[HSE06] Na3Rh2US6 (C2/m): computed energy band gap = 0.2 eV
[r2SCAN] YSc2InC (P4/mmm): plasma energy = 0.73 eV, Fermi velocity vF (rms) = 2.38 ×10⁵ m/s, bulk resistivity × electron mean free path = 234 ×10⁻¹⁶ Ω m², smallest intraband plasma frequency = 0.51 eV, largest principal value of ωp = 0.82 eV, resistivity–mean free path product along the best axis = 187 ×10⁻¹⁶ Ω m²
[r²SCAN+U+rVV10] NaMnBr2Cl (Cmcm): electron DOS mass mde = 6.3 m0, effective density of states at the conduction band edge at 300 K = 4e+20 cm^-3, CB1–CB2 separation within the CBM spin channel = 0.00 eV, effective mass of holes = 1.8 m0, mdh* = 6.5 m0, hole effective density of states (Nv) at 300 K = 4.1e+20 cm^-3
[r2SCAN] TbBi2O4I (P4/mmm), at 600 K: phonon frequency below which 50% of the heat is carried for a grain size of 100 nm = 71 cm⁻¹, phonon frequency below which 90% of the heat is carried for a grain size of 100 nm = 317 cm⁻¹
[r2SCAN] Ni3PdPt (C2/m): V/N = 13 Å³ per atom
[HSE06] hafnon (HfSiO4), Ti_Hf–N_O (remark: N_O–Ti_Hf(+5) may not be converged; N_O–Ti_Hf(+4) may not be converged; the host may rearrange around N_O–Ti_Hf(+4); the host may rearrange around N_O–Ti_Hf(+5)): (+5/+4) transition level above the valence band = 0.16 eV, (+5/+4) transition level below the conduction band = 7.08 eV
[r2SCAN] MgZrN2 (I41/amd): LTC in the direction of easiest heat flow at 300 K from the phonon Boltzmann equation at the r2SCAN level = 13.02 W/m·K
[HSE06] LiBaPb2 (P21/m): computed energy band gap = 0.0 eV